Simulation summary

When Ag₃Ti₂ (I4/mmm) is calculated with HSE, the calculated energy band gap is 0.00 eV.